Calculated properties

With AM05, we obtain for Sr3P2As4I4 [P3m1] a unit cell volume of 449.3 Å³ and a number of atoms in the cell of 13.
Calculations on RbLiTeO₄ [P2₁/m] with r2SCAN+rVV10 yield a cell volume (Z = 2) of 208.3 Å³.
With DFT (PBEsol), we obtain for SrFeAl₂ [Cmcm] (remark: not the ground state) a volume of the unit cell (Z = 4) of 327.8 Å³.
With r2SCAN meta-GGA, we obtain for La₆P₃As₂Bi [C2/m] a unit cell volume of 717.4 Å³, a number of atoms in the cell of 24 and a volume per atom of 29.89 Å³.
With DFT (PBEsol), we obtain for Ta [Pm-3n] a cell volume (8 atoms) of 145.1 Å³ and a volume per atom of 18.14 Å³.
Calculations on NaInCl₄ [R3̄m] with DFT (PBEsol) yield a cell volume V (hexagonal axes) of 426.1 Å³, a number of atoms in the cell of 18 and a volume per atom of 23.67 Å³.
Calculations on Be₅Al₆O₁₄ [P2₁] with r2SCAN meta-GGA yield a unit cell volume (Z = 2) of 400.0 Å³.
Calculations on VMnRu₂ [P4/mmm] with r2SCAN meta-GGA yield a unit-cell volume of 53.52 Å³ and a number of atoms in the cell of 4.
Calculations on TaZnPd₆ [P6̄m2] with PET-OMat-S (machine-learned potential) yield a cell volume of 122.1 Å³ and a number of atoms in the cell of 8.
With SCAN+rVV10, we obtain for MgTaCoAu [P4mm] a volume of the unit cell of 60.68 Å³ and a number of formula units Z of 1.
Calculations on Cs4BiNbBr3Cl9 [Cm] with MACE-MPA-0 (machine-learned potential) (remark: doubtful: it relaxed to a cell whose proportions differ from the given one's by over 8%) yield a cell volume of 1464 Å³ and a number of formula units Z of 2.
Calculations on CuTi₂Sb₃ [P4̄m2] with HSE06 hybrid DFT yield a cell volume (6 atoms) of 117.3 Å³.
With DFT-LDA, we obtain for MgHgSn₂P₄ [I4̄] a cell volume of 393.2 Å³, a number of formula units Z of 2 and a volume per atom of 24.58 Å³.
Calculations on MgZnSe₂ [I4̄2d] with r2SCAN meta-GGA yield a unit-cell volume of 391.0 Å³, a number of formula units Z of 4 and a volume per atom of 24.44 Å³.
Calculations on SrSbS₂F [P1̄] with r2SCAN+rVV10 yield a unit cell volume of 449.6 Å³ and a number of formula units Z of 4.
With r2SCAN meta-GGA, we obtain for NaTl [Fd-3m] a unit-cell volume (Z = 8) of 420.0 Å³.
With DFT (PBEsol), we obtain for Ga₂Al₃NSb₄ [R3m] a volume of the conventional unit cell (hexagonal axes) of 750.0 Å³ and a number of atoms in the cell of 30.
With MACE-MPA-0 (machine-learned potential), we obtain for InGaSb₂ [P3m1] a unit cell volume (4 atoms) of 131.6 Å³.
Calculations on LiSbS [P2₁/m] with rVV10 yield a cell volume V (Z = 2) of 143.4 Å³.
Calculations on BaSrTi₂O₆ [P4/mmm] with DFT (PBEsol) (remark: doubtful: the cells may differ in a second way, such as a distortion that only some of them made, so their differences needn't come from the stated change) yield a conventional cell volume of 121.4 Å³ and a number of atoms in the cell of 10.
Calculations on Ca₂ZrTiO₆ [Pmm2] with MACE-MPA-0 (machine-learned potential) yield a volume of the conventional unit cell of 143.1 Å³ and a number of atoms in the cell of 10.
Calculations on Pr₂MgAu₄Hg₃ [R3̄m] with r2SCAN meta-GGA yield a volume of the conventional unit cell (hexagonal axes) of 690.6 Å³ and a number of formula units Z of 3.
Calculations on Ti₂CO [I4₁/amd] with r2SCAN meta-GGA yield a volume of the unit cell (Z = 4) of 160.2 Å³ and a volume per atom of 10.01 Å³.
Calculations on Mg₃Ta₂O₈ [R3̄m] with r2SCAN+rVV10 yield a unit-cell volume (hexagonal axes) of 461.8 Å³ and a number of atoms in the cell of 39.
Calculations on Ba₃As₂O₈ [R3̄m] with r2SCAN meta-GGA yield a unit cell volume (hexagonal axes, 39 atoms) of 616.6 Å³.
With rev-vdW-DF2, we obtain for InB₂N₂Sb [P3m1] a volume of the conventional unit cell of 73.19 Å³ and a number of formula units Z of 1.
Calculations on SrAg₂GeS₃Se [P1] with PET-OMat-S+D3(BJ) (machine-learned potential) yield a cell volume V (8 atoms) of 180.8 Å³.
Calculations on B2 MgY [Pm-3m] with DFT (PBEsol) yield a cell volume (Z = 1) of 53.12 Å³.
Calculations on gamma-CuI [F-43m] with PET-OMAD-S (machine-learned potential) yield a cell volume (8 atoms) of 211.3 Å³.
Calculations on Ba₂OsO₅(OH) [Cm] with r2SCAN meta-GGA yield a cell volume of 290.4 Å³ and a number of formula units Z of 2.
With DFT (PBEsol), we obtain for LaNi₃Cu₂ [Cmmm] a volume of the conventional unit cell of 169.5 Å³, a number of atoms in the cell of 12 and a volume per atom of 14.12 Å³.
With r2SCAN meta-GGA, we obtain for Rh₂PtCu [R3m] a unit cell volume (hexagonal axes) of 164.4 Å³ and a number of formula units Z of 3.